rhombohedral CoAl3O6 in R3, #146
functional: r2SCAN+U
linear pressure coefficient of E_g: 10.7 meV/GPa
calculated V(dE_g/dV): -2.77 eV
calculated dE_g^dir/d ln V: -2.84 eV
bulk modulus: 259 GPa

CsRbBi in R3m
functional: r2SCAN+rVV10
m_n* parallel to the (001) plane: 0.26 m_0
electron effective mass along c: 0.69 m_0

CuIn2Se2S2 in C2
functional: r2SCAN+rVV10
sulfur electric field gradient (V_zz): -8.18 ×10²¹ V/m²
sulfur electric field gradient (EFG) asymmetry parameter: 0.38
magnitude of the S quadrupole coupling constant: 13.7 MHz
position of the highest-frequency peak in the sulfur NQR spectrum: 7.03 MHz

Ti3Pt4Bi4 in I-42m
functional: DFT (PBEsol)
remark: doubtful: the gap is so narrow that the bands may be inverted
orientationally averaged effective hole mass (harmonic average): 0.557 m_0